Formula, Space group, Method, Result
CsLuCdBr6, P312, HSE06, lowest optical phonon at the zone centre (negative if imaginary) 31.59 cm⁻¹
monoclinic SrCa2Te3O9, "P2_1, No. 4", HSE06, electronic permittivity 3.09; refractive index 1.76; birefringence 0.064; reflectance below the gap 0.075; electronic polarisability 26.1 Å³ per formula unit